NbCoB in P-62m | r2SCAN | unit cell volume 98.91 Å³ | number of formula units Z 3
SrMg4S5 in C2/m | PBEsol | unit cell volume 384.2 Å³ | number of formula units Z 2
AgIn2AsS2 in I-4m2 | r2SCAN | unit cell volume 310.8 Å³ | number of atoms in the cell 12
Zr4TaNbN6 in Pm | r2SCAN | unit cell volume 138.5 Å³ | number of atoms in the cell 12
K3VO4 in I-43m | r2SCAN | unit cell volume 279.4 Å³ | number of formula units Z 2
ZrIr2 in I4_1/amd | PBEsol | unit cell volume 381.5 Å³ | number of atoms in the cell 24 | volume per atom 15.89 Å³
Cd5S2Te3 in Imm2 | r2SCAN | unit cell volume 617.9 Å³ | number of formula units Z 2
SeMoO6 in Cmmm | PBE | unit cell volume (Z = 6) 652.5 Å³
Na2ZrCl6 in I4/m | PBEsol | unit cell volume (Z = 2) 483.6 Å³
Ag2HgSiSe4 in I-42m | SG4 | unit cell volume 402.0 Å³ | number of formula units Z 2
K5AgAs2 in R-3m | PBEsol | unit cell volume (hexagonal axes, Z = 3) 760.2 Å³
Cu2CdHfSe2Te2 in Fmm2 | PET-MAD-S 1.6 (machine-learned potential) | unit cell volume (32 atoms) 863.3 Å³ | volume per atom 26.98 Å³